Computed values

tetragonal SrNiPdAs₂ (I4̄m2, tetragonal); r2SCAN; energy above hull: 54 meV/atom; cohesive energy: 3.99 eV/atom; states at Fermi level: 0.45 per eV per atom; unenhanced Sommerfeld coefficient: 5.30 mJ/(mol K²); density: 7.10 g/cm³
6H-BaFeO₃ (P6₃/mmc, hexagonal); r2SCAN; energy above hull: 23 meV/atom; cohesive energy: 5.28 eV/atom; states at Fermi level: 0.22 per eV per atom; unenhanced Sommerfeld coefficient: 2.55 mJ/(mol K²); density: 6.42 g/cm³ [experiment: BaFeO3 (perovskite type): density = 6.303 g/cm³ (X-ray cell volume)]
Rb4Pu3ZrSe8 (R-3m); r2SCAN+rVV10; energy above hull: 12 meV/atom; cohesive energy: 4.38 eV/atom; states at Fermi level: 0.56 per eV per atom; unenhanced Sommerfeld coefficient: 21.1 mJ/(mol K²); density: 6.09 g/cm³; formation energy with spin-orbit coupling: -1.730 eV/atom
CaCoIn4 (Cmcm); r2SCAN; energy above hull: 68 meV/atom; cohesive energy: 2.97 eV/atom; states at Fermi level: 0.44 per eV per atom; unenhanced Sommerfeld coefficient: 6.24 mJ/(mol K²); density: 6.77 g/cm³
hexagonal Y₂Ag₂GeSi (P6̄m2, hexagonal); r2SCAN; energy above hull: 67 meV/atom; cohesive energy: 4.37 eV/atom; states at Fermi level: 0.23 per eV per atom; unenhanced Sommerfeld coefficient: 3.30 mJ/(mol K²); density: 6.51 g/cm³
tetragonal CaCuAuP (P4/nmm, tetragonal); r2SCAN; energy above hull: 71 meV/atom; cohesive energy: 3.89 eV/atom; states at Fermi level: 0.35 per eV per atom; unenhanced Sommerfeld coefficient: 3.28 mJ/(mol K²); density: 7.34 g/cm³; formation energy with spin-orbit coupling: -0.696 eV/atom
tetragonal SmCoSi (P4/nmm, tetragonal); r2SCAN; energy above hull: 0.0 meV/atom; states at Fermi level: 0.35 per eV per atom; unenhanced Sommerfeld coefficient: 2.49 mJ/(mol K²); density: 7.15 g/cm³; net moment without 4f moments: 0.00 μB per formula unit
tetragonal Nb₂Pd₉Zn (P4/mmm, tetragonal); r2SCAN; energy above hull: 16 meV/atom; cohesive energy: 4.70 eV/atom; states at Fermi level: 0.22 per eV per atom; unenhanced Sommerfeld coefficient: 6.4 mJ/(mol K²); density: 11.12 g/cm³
Sc4Ga3Sn (Imm2); r2SCAN; energy above hull: 28 meV/atom; cohesive energy: 4.15 eV/atom; states at Fermi level: 0.76 per eV per atom; unenhanced Sommerfeld coefficient: 14.32 mJ/(mol K²); density: 5.04 g/cm³; formation energy with spin-orbit coupling: -0.669 eV/atom
Zr2TaSe6 (C2/m); r2SCAN+rVV10; energy above hull: 41 meV/atom; cohesive energy: 5.38 eV/atom; states at Fermi level: 0.31 per eV per atom; unenhanced Sommerfeld coefficient: 6.57 mJ/(mol K²); density: 6.21 g/cm³; formation energy with spin-orbit coupling: -1.317 eV/atom
orthorhombic Nb₄Mn₃Ru (Pmmm, orthorhombic); r2SCAN; energy above hull: 84 meV/atom; cohesive energy: 5.27 eV/atom; states at Fermi level: 0.36 per eV per atom; unenhanced Sommerfeld coefficient: 6.72 mJ/(mol K²); density: 9.05 g/cm³
LaPt2Sb2 (P4/nmm); r2SCAN; energy above hull: 23 meV/atom; cohesive energy: 5.06 eV/atom; states at Fermi level: 0.30 per eV per atom; unenhanced Sommerfeld coefficient: 3.60 mJ/(mol K²); density: 11.14 g/cm³; formation energy with spin-orbit coupling: -0.948 eV/atom
NiPd6In5 (Immm); r2SCAN; energy above hull: 67 meV/atom; cohesive energy: 3.90 eV/atom; states at Fermi level: 0.39 per eV per atom; unenhanced Sommerfeld coefficient: 11.2 mJ/(mol K²); density: 10.55 g/cm³
orthorhombic YPdPtAu (Pmmm, orthorhombic); r2SCAN; energy above hull: 0.0 meV/atom; cohesive energy: 5.26 eV/atom; states at Fermi level: 0.17 per eV per atom; unenhanced Sommerfeld coefficient: 1.56 mJ/(mol K²); density: 13.7 g/cm³; formation energy with spin-orbit coupling: -0.917 eV/atom
tetragonal ErS₂ (P4/nmm, tetragonal); r2SCAN; energy above hull: 94 meV/atom; states at Fermi level: 0.12 per eV per atom; unenhanced Sommerfeld coefficient: 0.87 mJ/(mol K²); density: 6.69 g/cm³
La2IrAgIn (P21/m); r2SCAN; energy above hull: 49 meV/atom; cohesive energy: 4.65 eV/atom; states at Fermi level: 0.66 per eV per atom; unenhanced Sommerfeld coefficient: 7.80 mJ/(mol K²); density: 8.71 g/cm³; formation energy with spin-orbit coupling: -0.592 eV/atom
tetragonal ScCoRu₂C (P4/mmm, tetragonal); r2SCAN; energy above hull: 12 meV/atom; cohesive energy: 6.08 eV/atom; states at Fermi level: 0.40 per eV per atom; unenhanced Sommerfeld coefficient: 4.75 mJ/(mol K²); density: 8.36 g/cm³
cubic Ta₆AlSn (Pm3̄, cubic); r2SCAN; energy above hull: 61 meV/atom; cohesive energy: 6.93 eV/atom; states at Fermi level: 1.44 per eV per atom; unenhanced Sommerfeld coefficient: 27.04 mJ/(mol K²); density: 14.21 g/cm³; formation energy with spin-orbit coupling: -0.114 eV/atom
tetragonal Sc₂IrZn (P4/mmm, tetragonal); r2SCAN; energy above hull: 19 meV/atom; cohesive energy: 4.93 eV/atom; states at Fermi level: 0.54 per eV per atom; unenhanced Sommerfeld coefficient: 5.08 mJ/(mol K²); density: 8.34 g/cm³; formation energy with spin-orbit coupling: -0.763 eV/atom
orthorhombic SrRhBi (Pnma, orthorhombic); r2SCAN+rVV10; energy above hull: 72 meV/atom; cohesive energy: 4.05 eV/atom; states at Fermi level: 0.58 per eV per atom; unenhanced Sommerfeld coefficient: 4.08 mJ/(mol K²); density: 8.93 g/cm³; formation energy with spin-orbit coupling: -0.585 eV/atom
Zr3Co2Rh (Cmmm); r2SCAN; energy above hull: 16 meV/atom; cohesive energy: 5.81 eV/atom; states at Fermi level: 0.62 per eV per atom; unenhanced Sommerfeld coefficient: 8.76 mJ/(mol K²); density: 8.06 g/cm³
monoclinic Pa₂Pu₃ZrN₆ (C2/m, monoclinic); r2SCAN; energy above hull: 2 meV/atom; cohesive energy: 6.51 eV/atom; states at Fermi level: 0.32 per eV per atom; unenhanced Sommerfeld coefficient: 9.0 mJ/(mol K²); density: 12.85 g/cm³; formation energy with spin-orbit coupling: -1.778 eV/atom
delafossite CoPtO₂; r2SCAN+U; energy above hull: 0.0 meV/atom; states at Fermi level: 0.09 per eV per atom; unenhanced Sommerfeld coefficient: 0.88 mJ/(mol K²); density: 11.57 g/cm³; formation energy with spin-orbit coupling: -1.009 eV/atom
cubic Ni₂₄Pt₅ (I4̄3m, cubic); r2SCAN; energy above hull: 73 meV/atom; cohesive energy: 4.82 eV/atom; states at Fermi level: 1.20 per eV per atom; unenhanced Sommerfeld coefficient: 81.8 mJ/(mol K²); density: 11.89 g/cm³; formation energy with spin-orbit coupling: 0.015 eV/atom
tetragonal Sr₂CaPd₄Bi₃ (P4̄m2, tetragonal); r2SCAN+rVV10; energy above hull: 57 meV/atom; cohesive energy: 3.86 eV/atom; states at Fermi level: 0.45 per eV per atom; unenhanced Sommerfeld coefficient: 10.6 mJ/(mol K²); density: 8.36 g/cm³; formation energy with spin-orbit coupling: -0.677 eV/atom
tetragonal V₆FeCo (I4/mmm, tetragonal); r2SCAN; energy above hull: 33 meV/atom; cohesive energy: 4.77 eV/atom; states at Fermi level: 0.61 per eV per atom; unenhanced Sommerfeld coefficient: 11.44 mJ/(mol K²); density: 6.93 g/cm³
Sc2Rh3Ga2 (C2/m); r2SCAN; energy above hull: 94 meV/atom; cohesive energy: 5.20 eV/atom; states at Fermi level: 0.38 per eV per atom; unenhanced Sommerfeld coefficient: 6.23 mJ/(mol K²); density: 7.95 g/cm³
BaAg2GaSn (P4/nmm); r2SCAN; energy above hull: 65 meV/atom; cohesive energy: 3.12 eV/atom; states at Fermi level: 0.54 per eV per atom; unenhanced Sommerfeld coefficient: 6.35 mJ/(mol K²); density: 7.17 g/cm³; formation energy with spin-orbit coupling: -0.349 eV/atom
rhombohedral Li₃Np₃TiS₈ (R3̄m, rhombohedral); r2SCAN; energy above hull: 39 meV/atom; cohesive energy: 4.90 eV/atom; states at Fermi level: 0.10 per eV per atom; unenhanced Sommerfeld coefficient: 3.5 mJ/(mol K²); density: 5.29 g/cm³; formation energy with spin-orbit coupling: -1.792 eV/atom
NiRh8 (I4/mmm); r2SCAN; energy above hull: 32 meV/atom; cohesive energy: 5.32 eV/atom; states at Fermi level: 1.36 per eV per atom; unenhanced Sommerfeld coefficient: 28.80 mJ/(mol K²); density: 12.13 g/cm³
La2Mg16Zn (R3m); r2SCAN; energy above hull: 24 meV/atom; cohesive energy: 2.02 eV/atom; states at Fermi level: 0.40 per eV per atom; unenhanced Sommerfeld coefficient: 18.1 mJ/(mol K²); density: 2.64 g/cm³
hexagonal CaMg₅ (P6/mmm, hexagonal); r2SCAN; energy above hull: 45 meV/atom; cohesive energy: 1.79 eV/atom; states at Fermi level: 0.52 per eV per atom; unenhanced Sommerfeld coefficient: 7.38 mJ/(mol K²); density: 1.68 g/cm³